When Ca3Ga2Zn4 (C2/m, #12) is calculated with r2SCAN, the ε1 at 633 nm is -8.9 and the imaginary part of the dielectric function at 633 nm is 18.

We ran r2SCAN on AsNi6Si (P4/mmm, #123) and found that its ε1 at 633 nm is -14 and its imaginary part of the dielectric function at 633 nm is 29.